First-principles data

In experiments on CuO (tenorite, C2/c), the density is 6450 kg/m³. r2SCAN+U+rVV10 gives cupric oxide (CuO) (I41/acd) a ρ_calc of 6.88 g cm⁻³.

r2SCAN predicts that magnesium sulfite (MgSO3) (Pnma) has a ρ_calc of 3.21 g cm⁻³, an energy relative to the most stable decomposition products of 113 meV/atom and a cohesive energy per atom of 4.62 eV atom⁻¹.

r2SCAN+rVV10 gives As21Se79 glass (remark: a learned potential made the glass) a volumetric mass density of 4.270 g cm⁻³, an E-modulus of 12.943 GPa, an average coordination number of 2.203, a mean nearest-neighbour bond distance of 2.396 Å and a ΔEf of 0.030 eV atom⁻¹.

r2SCAN+rVV10 gives Ge36P13Te51 glass (remark: a learned potential made the glass) a volumetric mass density of 5.239 g cm⁻³, an E-modulus of 29.030 GPa, an average coordination number of 2.883, a mean nearest-neighbour bond distance of 2.630 Å and a ΔEf of 0.071 eV atom⁻¹.

r2SCAN+rVV10 gives Sc3Sb2Se (Immm) a ρ_calc of 5.39 g cm⁻³, an energy relative to the most stable decomposition products of 17 meV/atom, a cohesive energy per atom of 4.86 eV atom⁻¹ and a D(EF) of 0.36 per eV per atom.

r2SCAN+rVV10 gives Y2ZrC2 (P-3m1) a ρ_calc of 5.24 g cm⁻³, an energy relative to the most stable decomposition products of 33 meV/atom, a cohesive energy per atom of 6.65 eV atom⁻¹ and a D(EF) of 0.25 per eV per atom.

r2SCAN predicts that TaAs6O12 (R-3) has a ρ_calc of 4.73 g cm⁻³, an energy relative to the most stable decomposition products of 78 meV/atom, a cohesive energy per atom of 4.65 eV atom⁻¹ and a D(EF) of 0.36 per eV per atom.

r2SCAN predicts that SrBi2NiSe5 (Pnma) has a ρ_calc of 6.71 g cm⁻³, an energy relative to the most stable decomposition products of 61 meV/atom and a cohesive energy per atom of 3.41 eV atom⁻¹.

r2SCAN gives Zr5Os2B8 (Immm) a ρ_calc of 8.83 g cm⁻³, an energy relative to the most stable decomposition products of 126 meV/atom, a cohesive energy per atom of 7.09 eV atom⁻¹ and a D(EF) of 0.26 per eV per atom.

a learned potential predicts that amorphous Ge40Sb11S49 has a volumetric mass density of 3.760 g cm⁻³, a number density of 38.941 atoms/nm³ and an average coordination number of 2.902.

r2SCAN gives Hf4FeN2 (Cmcm) a ρ_calc of 13.09 g cm⁻³, an energy relative to the most stable decomposition products of 29 meV/atom, a cohesive energy per atom of 6.85 eV atom⁻¹ and a D(EF) of 0.38 per eV per atom.

r2SCAN gives Cs2Pt3Ge3 (Cmcm) a ρ_calc of 8.14 g cm⁻³, an energy relative to the most stable decomposition products of 74 meV/atom, a cohesive energy per atom of 4.18 eV atom⁻¹ and a D(EF) of 0.29 per eV per atom.

r2SCAN+U predicts that gallium monoxide (GaO) (Pbca) (spin-unpolarized) has a ρ_calc of 4.97 g cm⁻³.

When CdTe (F-43m) is measured, the density is 5.854 g/cm³ (single crystal, 293 K) and the cohesive energy is 96 kcal/mol (four-coordinate structure). r2SCAN+rVV10 gives zinc blende cadmium telluride a ρ_calc of 5.75 g cm⁻³, an energy relative to the most stable decomposition products of -287 meV/atom and a cohesive energy per atom of 2.43 eV atom⁻¹.

r2SCAN+rVV10 gives Y8C3N (R-3m) a ρ_calc of 4.72 g cm⁻³.

r2SCAN+rVV10 gives Cu3AsTe4 (I-42m) a ρ_calc of 6.18 g cm⁻³, an energy relative to the most stable decomposition products of 13 meV/atom, a cohesive energy per atom of 3.22 eV atom⁻¹ and a D(EF) of 0.28 per eV per atom.

r2SCAN+rVV10 gives Al0.74Si0.21Sc0.05O1.29N0.21 glass (remark: a learned potential made the glass) a volumetric mass density of 3.042 g cm⁻³, an E-modulus of 149.663 GPa, a ⟨CN_cation⟩ of 4.450, a mean nearest-neighbour bond distance of 1.814 Å and a ΔEf of -2.885 eV atom⁻¹.

r2SCAN+rVV10 predicts that amorphous As17Ge14Se57Te12 (remark: a learned potential made the glass) has a density d of 4.53 g cm⁻³.

r2SCAN+rVV10 predicts that Tl3NdSe3 (P21/m) has a ρ_calc of 7.14 g cm⁻³ and an energy relative to the most stable decomposition products of 12 meV/atom.

r2SCAN gives Mg4Au6InHg (P2/m) a ρ_calc of 12.12 g cm⁻³, a nearest-neighbor distance averaged over all atoms of 2.801 Å, an a-axis length of 5.766 Å, a lattice constant b of 4.695 Å, a cell parameter along the c axis of 8.073 Å and a lattice angle β of the conventional cell of 90.27 deg.

rev-vdW-DF2 predicts that PdGeTe4 (P2/m) has a ρ_calc of 7.35 g cm⁻³, an energy relative to the most stable decomposition products of 19 meV/atom and a D(EF) of 0.46 per eV per atom.

r2SCAN+rVV10 predicts that BeCN2 (Amm2) has a ρ_calc of 2.24 g cm⁻³, an energy relative to the most stable decomposition products of 116 meV/atom and a cohesive energy per atom of 5.82 eV atom⁻¹.

In experiments on CuNb2O6 (phase not stated), the density is 5.6 g/cm³. r2SCAN+U gives monoclinic CuNb2O6 (P21/c) a ρ_calc of 5.57 g cm⁻³ and an energy relative to the most stable decomposition products of -8 meV/atom.

r2SCAN predicts that MgAl2GeN4 (Cmc21) has a ρ_calc of 3.90 g cm⁻³ and a cohesive energy per atom of 5.14 eV atom⁻¹.